Formula	Space group	System	Theory	Remark	Result
Y₅PdGa₂	Pbam	-	DFT-r2SCAN	-	quadrupole coupling size (Ga) 25.6 MHz; highest NQR line (Ga) 12.9 MHz
TaPd₂	Immm	under biaxial strain of -2.25% in the (100) plane	DFT-PBEsol	-	lowest optical phonon at the zone centre (negative if imaginary) 125.7 cm⁻¹
Pa₃Pu₂O₉	I4̄m2	-	r2SCAN+U	-	net moment 0.9 μB/atom
Ti4VIn3	I4/mmm	+3% uniaxial strain along [100]	DFT-PBEsol	-	density of states within about 0.2 eV of the Fermi level 0.640 states/eV per atom; energy relative to the unstrained cell 4.836 meV/atom; uniaxial stress, positive in tension 3.074 GPa
Y₄SiS₃	I4/mmm	-	DFT-r2SCAN	-	plasma frequency 4.47 eV; rms Fermi velocity 7.38 ×10⁵ m/s; resistivity times mean free path 18.9 ×10⁻¹⁶ Ω m²; lowest plasma frequency 3.93 eV; highest plasma frequency 4.72 eV; resistivity times mean free path along best axis 17.2 ×10⁻¹⁶ Ω m²
Be₇C₂N₂	P4̄m2	-	DFT-r2SCAN	-	density 2.56 g/cm³; energy above competing phases 89 meV/atom; cohesive energy 5.29 eV/atom
ordered LaGa₀.₅Al₀.₅	Amm2	-	DFT-r2SCAN	-	elastic constant (C44) 16.0 GPa; elastic constant (C55) 1.8 GPa; elastic constant (C66) 48.4 GPa
Ti₃Sn	Pm3̄m	under biaxial strain of +1.6% in the (001) plane, other dimensions fixed	DFT-HSE06	-	lowest optical phonon at the zone centre (negative if imaginary) 106.9 cm⁻¹
La₂Pd₃Zn₄Ga	P4̄m2	-	DFT-r2SCAN	-	reflectance (450 nm) 53 %; reflectance (550 nm) 58 %; reflectance (633 nm) 64 %; reflectance (650 nm) 65 %
BiNiO3	P-1	temperature: 300	r2SCAN+U	without scattering by spins	lattice thermal conductivity in its best direction at 300 K by the Boltzmann equation in r2SCAN+U 3.90 W/(m K); mean lattice thermal conductivity with one isotope of each element at 300 K by the Boltzmann equation in r2SCAN+U 3.22 W/(m K); lattice thermal conductivity along a at 300 K by the Boltzmann equation in r2SCAN+U 3.55 W/(m K); lattice thermal conductivity along b at 300 K by the Boltzmann equation in r2SCAN+U 2.98 W/(m K); lattice thermal conductivity along c at 300 K by the Boltzmann equation in r2SCAN+U 3.09 W/(m K)
Mg₂Pd₅Au	I4/mmm	-	DFT-r2SCAN	-	resistivity times mean free path along worst axis 9.89 ×10⁻¹⁶ Ω m²
CoCN₂	P6₃/mmc	-	WC	-	volume 9 Å³/atom
W₂O₅	P2/m	-	DFT-HSE06	-	sizes of the largest moments within atomic spheres (W) 0.46 μB
AlSe	P6̄m2	-	r2SCAN+rVV10 and r2SCAN	-	strongest Raman line 135 cm-1; strongest Raman line percent of area 79; strongest Raman line efficiency 2400 ×10⁻⁹ per cm per sr; total Raman efficiency 3000 ×10⁻⁹ per cm per sr; mean electronic permittivity 5.94
AgCuIn2Te4	I-4	-	r2SCAN + SOC	The undoped crystal's own electrons and holes change the coefficient by 10 μV/K or more up to 10¹⁸ per cm³ at 600 K and up to 10¹⁹ at 900 K, and the second set's often at heavier doping and lower temperature too. Those values, of which some even have their sign reversed, hang on the gap, and on giving electrons and holes the same relaxation time. r2SCAN usually makes a gap too narrow. HSE06 gives these bands a gap of 0.75 eV	undoped Seebeck coefficient (300 K) -390 μV/K; undoped Seebeck coefficient (600 K) -189 μV/K; undoped Seebeck coefficient (900 K) -130 μV/K
Ni5PdBe4Zn3	I4mm	-	DFT-r2SCAN	-	shear modulus 81 GPa; Young's modulus 209 GPa
CaSn	Cmcm	neutral Sn vacancy (V_Sn), tin chemical potential at its upper limit	DFT-r2SCAN	-	defect formation energy 1.7 eV
omeiite (OsAs₂)	-	holes	r2SCAN + SOC	The undoped crystal's own electrons and holes change the coefficient by 10 μV/K or more up to 10¹⁸ per cm³ at 600 K and up to 10¹⁹ at 900 K, and the second set's often at heavier doping and lower temperature too. Those values, of which some even have their sign reversed, hang on the gap, and on giving electrons and holes the same relaxation time. r2SCAN usually makes a gap too narrow. HSE06 gives these bands a gap of 1.20 eV	Seebeck coefficient at 300 K (doping 1e+18 per cm³) 636 μV/K; Seebeck coefficient at 300 K (doping 1e+19 per cm³) 438 μV/K; Seebeck coefficient at 300 K (doping 1e+20 per cm³) 244 μV/K; Seebeck coefficient at 300 K (doping 1e+21 per cm³) 83 μV/K
Cs₂KTlF₆	C2/m	-	DFT-r2SCAN	-	mean electron mass 0.89 m_e
ordered BaAuAs₀.₅P₀.₅	P6̄m2	-	r2SCAN+rVV10	-	interband ε2 (0.5 eV) 10; interband ε2 (0.75 eV) 13; interband ε2 (1 eV) 8.1; interband ε2 (1.25 eV) 6.5; interband ε2 (1.5 eV) 7.8; interband ε2 (2 eV) 11
BaRh₃Ge₂	P6/mmm	Al replacing Ge (Al_Ge), 1-in-12 replacement	HSEsol	-	density of states within about 0.4 eV of the Fermi level 0.279 states/eV per atom
TiCuSi	Pnma	-	DFT-r2SCAN	-	thermal pressure at 300 K (a) 4.4 MPa/K; thermal pressure at 300 K (b) 4.7 MPa/K; thermal pressure at 300 K (c) 4.8 MPa/K
Pt2TiGa	I4/mmm	-	DFT-r2SCAN	-	sizes of spin moments (with spin-orbit coupling, Ti) 0.45 μB; net spin moment (with spin-orbit coupling) 0.83 μB per formula unit
amorphous B58Ge18Si18Zn6 oxide	-	-	r2SCAN+rVV10	a learned potential made the glass; the cells have voids	Cahill-Pohl minimum thermal conductivity at 300 K 0.78 W/(m K); Cahill-Pohl minimum thermal conductivity at high temperature 0.83 W/(m K); longitudinal speed of sound 4.00 km/s; transverse speed of sound 2.33 km/s